First-principles data

## Mg3NdPt2 in P6/mmm
DFT-r2SCAN results
volume of the unit cell (Z = 1): 121.0 Å³

## vanadium(III) bromide in R-3
optB88-vdW results
volume of the unit cell (hexagonal axes): 638.0 Å³
number of formula units Z: 6
volume per atom: 26.58 Å³

## STe7W4 in Pm
r²SCAN+D3(BJ) results
volume of the unit cell: 301.6 Å³
number of formula units Z: 1

## Ba16FeGe15Si16 in R3
DFT-r2SCAN results
volume of the unit cell (hexagonal axes, Z = 3): 3833 Å³
volume per atom: 26.62 Å³

## Ag5Pt2Rh in P3m1
MACE-MPA-0 (machine-learned potential) results
volume of the unit cell (Z = 1): 134.2 Å³

## CaCrO7Ti2 in P2_1/m
PBE+U results
volume of the unit cell: 264.2 Å³
number of formula units Z: 2
volume per atom: 12.01 Å³

## NaCaNpCl6 in P-31c
r²SCAN+U results
volume of the unit cell: 523.3 Å³
number of atoms in the cell: 18

## BaS2Tl2 in R-3m
rVV10 results
volume of the unit cell (hexagonal axes): 479.0 Å³
number of atoms in the cell: 15

## Cd4SSe3 in Pmn2_1
DFT-r2SCAN results
volume of the unit cell: 447.2 Å³
number of formula units Z: 2

## Ba2FP in P2_1/c
DFT-r2SCAN results
volume of the unit cell (Z = 4): 471.0 Å³
volume per atom: 29.44 Å³

## copper molybdate-III
DFT-PBEsol results
remark: not the ground state
volume of the unit cell: 131.8 Å³
number of formula units Z: 2

## MnNi5 in P4/mmm
MACE-MPA-0 (machine-learned potential) results
remark: not the ground state
volume of the unit cell (Z = 1): 67.03 Å³

## SnGeSe2 in R-3m
DFT-PBEsol results
volume of the unit cell (hexagonal axes): 285.0 Å³
number of atoms in the cell: 12

## Ag2Ba6N in P2_1/c
DFT-r2SCAN results
volume of the unit cell (18 atoms): 735.5 Å³

## Au2Ba4O in P2_1/m
DFT-r2SCAN results
volume of the unit cell (Z = 2): 524.6 Å³

## Ru2Ga3 in I4/mmm
r²SCAN+D3(BJ) results
volume of the unit cell (10 atoms): 135.9 Å³

## Ga4NP3 in P-4m2
revPBE+D3(BJ) results
volume of the unit cell (Z = 1): 143.6 Å³

## Cs6OSTe in P3m1
DFT-PBEsol results
volume of the unit cell: 343.1 Å³
number of atoms in the cell: 9

## Ru4GeC3 in R3m
SevenNet-l3i5 (machine-learned potential) results
volume of the unit cell (hexagonal axes, Z = 3): 319.5 Å³
volume per atom: 13.31 Å³

## MgGeP2 in Fdd2
DFT (LDA) results
volume of the unit cell: 687.3 Å³
number of atoms in the cell: 32
volume per atom: 21.48 Å³

## PtS3SeTi in Pm
rev-vdW-DF2 results
volume of the unit cell (6 atoms): 117.4 Å³
volume per atom: 19.57 Å³

## O2Pb3S in I4/mmm
DFT-r2SCAN results
volume of the unit cell (Z = 2): 374.9 Å³

## ThBi in Pm-3m
DFT-r2SCAN results
volume of the unit cell: 61.14 Å³
number of formula units Z: 1

## S5Se3Sn3Zr in P1
PET-MAD-S 1.6+D3(BJ) (machine-learned potential) results
volume of the unit cell: 290.2 Å³
number of atoms in the cell: 12